First-principles data

crystal, symmetry, case, functional, remark, result, measured
Zn2AuAg5, Pbam, -, r²SCAN, -, principal EFG component V_zz at the Zn site 0.78 ×10²¹ V/m²; EFG asymmetry (Zn) 0.05; absolute value of eQV_zz/h at the zinc nucleus 2.30 MHz; highest zero-field quadrupole resonance frequency of the Zn nuclei 0.689 MHz, -
AlBaNaH6, F-43m, -, EV93, -, "relative permittivity ε_r (electronic contribution, averaged over directions) 3.502; direction-averaged n(0) 1.871; n_e − n_o 0.000", -
PZT 50/50, P4mm, Nb incorporated on the Zr sublattice (Nb_Zr), DD-RSH-CAM, further charges may be stable, (0/1+) CTL above the VBM 3.19 eV; (0/1+) CTL below the CBM 0.70 eV, -
cubic ZnS(110)/cubic CuCl(110) heterojunction, -, -, r2SCAN+rVV10 with HSE06 band edges, not checked against measurements, valence band lineup (ZnS measured from CuCl) -0.92 eV; conduction band lineup (ZnS measured from CuCl) 0.12 eV, -
Bi2SSeTe, P2_1/m, -, HSE06+D3, -, ρ_calc 7.174 g/cm3; average nearest-neighbor distance 2.825 angstrom; a 7.207 angstrom; unit cell dimension b 4.168 angstrom; unit cell dimension c 10.47 angstrom; β angle of the conventional unit cell 104.9 degrees, -
Pd6TiSc5, Immm, -, r²SCAN, -, absorptive part of the interband relative permittivity at 3 eV 6.0; absorptive part of the interband relative permittivity at 5 eV 13, -
TiSr2Ba2GeS8, Pm, on the lattice of Ba2Sr2PbGeS8, ωB97X, -, computed direct band gap 8.018 eV, -
MgRh4Zn2Al, P4/mmm, -, r²SCAN, -, absorption cross section per unit volume of a small sphere in water from 400 to 700 nm 20 μm²/μm³; absorption cross section per unit volume of a small sphere in water from 700 to 1350 nm 7.3 μm²/μm³, -
tetragonal BiOCl, P4/nmm, on the r2SCAN+rVV10 structure, HSE06 with spin-orbit coupling, -, computed band gap E_g 3.23 eV, band gap = 3.19 eV (indirect)
Al5In2As7, R3m, -, PBEsol, -, lowest zone-center optical phonon frequency (negative if imaginary) 29.83 cm^-1, -
(1 1 0) MoTi5 surface, P-1, 10.5 Å film, PBEsol, -, "near-Fermi-level density of states (DOS, window half-width ≈ 0.2 eV) 1.530 states/eV per atom", -
Pb2O3, P21/c, "neutral Pb vacancy, site 4e at 0.39 0.74 0.85, Pb-rich", r²SCAN, -, change in net magnetic moment 0.0 μ_B, -
Li2NbF6, P-31m, -, r2SCAN shifted to the HSE06 gap, -, "static refractive index n(0) 1.55; high-frequency relative permittivity 2.39; n(589 nm) 1.57; static electronic birefringence 0.016; refractive-index anisotropy at 589 nm 0.028; E_onset (direct absorption, α = 1/μm) 2.37 eV", -
HfBe, Cmcm, -, PBEsol, -, E_form -0.07 eV/atom, -
Tl2GeAs2Te6, P-3, -, r2SCAN+rVV10, -, (ρλ)_max (worst transport axis) 720 ×10⁻¹⁶ Ω m², -
PtMg2O4, Cmmm, -, PBEsol, -, E_form -1.90 eV/atom, -
In2NiIr2CrTi2, P-4m2, -, PBEsol, -, "stiffness matrix element C44 95.33 GPa; Hill-averaged Poisson ratio 0.359; speed of sound (longitudinal, polycrystalline) 4.855 km/s; transverse acoustic velocity v_T in polycrystalline form 2.276 km/s; Debye temperature (elastic) 309.7 K", -
Cu2Ni5Mo, I4/mmm, -, r²SCAN, -, bare intraband plasma frequency ħω_p 3.37 eV; lowest plasmon excitation energy 11.05 eV; −Re(ε)/Im(ε) at a wavelength of 633 nm 0.34; fraction of incident sunlight absorbed by an opaque specimen 32 %; visible transmittance T_vis at a film thickness of 10 nm 12 %; spectral width of the hyperbolic regime 0.00 eV, -
HgMgGe2As4, I-4, -, PET-OMAD-S (machine-learned potential), -, V/N 24.8 Å3/atom, -
AuTi3C, Cmcm, -, r²SCAN, -, E_form -0.69 eV/atom, -
CaLaO(BO3), Pnma, -, r²SCAN, -, dimensionless Fröhlich coupling strength for electrons 2.88; polaron binding energy E_pol (electron) 177 meV; polaron mass for electrons 1.2 m₀; Fröhlich polaron coupling constant for holes 5.08; polaron binding energy for holes 316 meV; effective longitudinal optical phonon frequency 58 meV, -
Cu2Co3Ho, P6/mmm, -, PBEsol, -, ρ_a(300 K) 28 μΩ·cm; resistivity parallel to c at 300 K 43 μΩ·cm, -
amorphous Ga89Sn11 oxide, -, -, r2SCAN+rVV10, a learned potential made the glass, Born effective charge averaged over Ga atoms 2.99 e; Born effective charge averaged over O atoms -1.99 e; Born effective charge averaged over Sn atoms 3.98 e, -
AuNb4C2Se, P-6m2, -, r²SCAN, -, Nb 4d partial density of states at the Fermi level per eV per Nb atom 0.73; Au 5d partial density of states at the Fermi level per eV per Au atom 0.14; C 2p partial density of states at the Fermi level per eV per C atom 0.069; Se 4p partial density of states at the Fermi level per eV per Se atom 0.14, -